[DFT-PBE] ilmenite-type CdGeO3: unit-cell volume (hexagonal axes) = 354.6 Å³, number of formula units Z = 6
[rVV10] Sb2Te5 [C2/m]: unit-cell volume = 517.5 Å³, number of formula units Z = 2
[DFT-r2SCAN] Lu3Ru3GeAs2 [P3m1]: unit-cell volume (9 atoms) = 190.2 Å³, volume per atom = 21.13 Å³
[SevenNet-l3i5 (machine-learned potential)] YAgSe2 [C2/m]: unit-cell volume = 421.8 Å³, number of atoms in the cell = 16, volume per atom = 26.36 Å³
[DFT-HSE06] CsLiHgTe2 [I-4m2]: unit-cell volume = 343.8 Å³, number of atoms in the cell = 10
[DFT-r2SCAN] Ho2O2(CN2) [P-3m1]: unit-cell volume = 95.34 Å³, number of formula units Z = 1
[DFT-PBEsol] ThCr2Si2-type SrCo2Si2: unit-cell volume (Z = 2) = 158.9 Å³, volume per atom = 15.89 Å³
[EAM (force field)] CoPtNi [P4/nmm]: unit-cell volume (Z = 2) = 72.14 Å³, volume per atom = 12.02 Å³
[DFT-r2SCAN] monoclinic In2Ge2O7: unit-cell volume = 285.3 Å³, number of formula units Z = 2
[DFT-r2SCAN] Ag7Cu [R-3m]: unit-cell volume (hexagonal axes, 24 atoms) = 399.5 Å³, volume per atom = 16.65 Å³
[r²SCAN+rVV10] SnS3 [P3121]: unit-cell volume (Z = 3) = 414.1 Å³
[BEEF-vdW] CaSn3Se4 [Pm-3m]: unit-cell volume (8 atoms) = 228.4 Å³
[MACE-MPA-0 (machine-learned potential)] Fe6CoPtNi2 [P4mm]: unit-cell volume (10 atoms) = 122.4 Å³
[PBE+D3(BJ)] TiSnS4 [Cm]: unit-cell volume (24 atoms) = 496.0 Å³
[DFT-r2SCAN] KF3 [R-3m]: unit-cell volume (hexagonal axes, Z = 3) = 174.4 Å³
[DFT-PBEsol] Mg5Zr3 [I4/mmm]: unit-cell volume = 344.5 Å³, number of formula units Z = 2, volume per atom = 21.53 Å³
[PET-OMAD-S (machine-learned potential)] Li2O [Fm-3m]: unit-cell volume = 96.03 Å³, number of formula units Z = 4
[BLYP] Ti3BC3 [P4/mmm]: unit-cell volume = 72.62 Å³, number of atoms in the cell = 7
[rMS-RPBEl] LaLuP2 [R-3m]: unit-cell volume (hexagonal axes, 12 atoms) = 291.8 Å³
[r²SCAN+rVV10] CsCeTe2 [P63/mmc]: unit-cell volume = 335.9 Å³, number of formula units Z = 2
[r²SCAN+rVV10] YScSe3 [C2]: unit-cell volume = 517.6 Å³, number of atoms in the cell = 20
[DFT-r2SCAN] Sc2PtAg [P4/mmm]: unit-cell volume (4 atoms) = 74.91 Å³
[SOGGA] Sr2Ni3RuGe4 [C222]: unit-cell volume = 348.6 Å³, number of atoms in the cell = 20
[DFT-r2SCAN] IrZn4C3 [P1]: unit-cell volume (Z = 8) = 810.9 Å³